Formula; Space group; Case; Method; Remark; Result
VSi4C5; R3m, No. 160; -; MACE-MPA-0 (machine-learned potential); -; volume 10.8 A^3/atom
Sc3VO6; R-3; -; PBEsol+U, on the structure from r2SCAN; -; high-frequency dielectric constant 5.01
LaTiF6; Immm, No. 71; -; r2SCAN+U; -; "electric field gradient (EFG) V_zz at lanthanum nuclei -2.84 ×10²¹ V/m²; η of the EFG at La 0.02; magnitude of e²qQ/h at the La site 14.1 MHz; frequency of the uppermost La NQR line 3.03 MHz; electric field gradient (EFG) V_zz at titanium nuclei 9.17 ×10²¹ V/m²; η of the EFG at Ti 0.14"
La2AgSb4; P-4m2; -; r2SCAN+rVV10; -; ΔE_f -0.87 eV/atom
ordered La3AsTe1.5S0.5; C2/m, No. 12; -; r2SCAN+rVV10; -; calculated band gap 0.00 eV
Y3SnB; Pm-3m, No. 221; -; r2SCAN; -; "elastic constant C11 158 GPa; elastic constant C12 24.4 GPa; elastic constant C44 50.0 GPa"
Na2Se3 (sodium triselenide); Pnma, No. 62; I substitutional on Se (I_Se), site 4c at 0.02 0.25 0.65; r2SCAN with HSE06 band edges; further charges may be stable; "0–0 transition energy for electron capture starting from charge state +1 0.84 eV; classical activation energy for non-radiative electron capture by a centre of charge +1 0.02 eV"
RbIn3S5; P2/m, No. 10; at 300 K; r2SCAN+rVV10; -; "median group velocity of heat-carrying phonons along the direction of lowest thermal conductivity 0.97 km/s; median phonon lifetime (heat-carrying modes, minimum-κ direction) 6.4 ps"
Mg2Ta2O7; C2/m, No. 12; -; HSE06+BSE; -; "binding energy of the first direct exciton 1.185 eV; photon energy of the first optically allowed exciton resonance 4.471 eV; n at 589 nm including e–h interaction 1.974"
AgF2H; P63/mmc, No. 194; -; r2SCAN; -; "volumetric mass density 4.362 g/cm3; avg. NN distance r_NN 1.466 Å; shortest H–neighbor distance in the first coordination shell 1.135 Å; largest H–ligand distance in the first coordination shell 1.135 Å"
Ba2MgMo4O10(SeO3)4; P1, No. 1; -; r2SCAN+U; -; "electric field gradient (EFG) V_zz at magnesium nuclei 3.53 ×10²¹ V/m²; η of the EFG at Mg 0.35; magnitude of e²qQ/h at the Mg site 17.0 MHz; frequency of the uppermost Mg NQR line 4.98 MHz"
trigonal silica(10-10)/orthorhombic Ge2ON2(110) stack; -; -; r2SCAN+rVV10; -; shortest interfacial contact distance 1.74 Å